r2SCAN meta-GGA gives NiW (P4/mmm) a unit cell volume (2 atoms) of 26.16 Å³. DFT (PBE) gives TaMnP (Pnma) a cell volume V (Z = 4) of 155.8 Å³. DFT (PBEsol) gives BaNi2AsP (I4mm) a conventional cell volume of 186.5 Å³ and a number of formula units Z of 2. r2SCAN meta-GGA gives CaPdAl6 (P4/mmm) a cell volume (Z = 1) of 154.3 Å³ and a volume per atom of 19.28 Å³. MACE-MPA-0 (machine-learned potential) gives ZnInAsSe (R3m) a unit cell volume (hexagonal axes, Z = 3) of 322.4 Å³ and a volume per atom of 26.87 Å³. rev-vdW-DF2 gives GeBi2Te4 (R3m) a unit cell volume (hexagonal axes) of 684.0 Å³, a number of atoms in the cell of 21 and a volume per atom of 32.57 Å³. r2SCAN+U predicts that Li2Fe2O5 (C2/m) has a volume of the unit cell (Z = 4) of 346.3 Å³ and a volume per atom of 9.620 Å³. r2SCAN+rVV10 gives TlBiCd3Te5 (R3m) a conventional cell volume (hexagonal axes, 30 atoms) of 1052 Å³.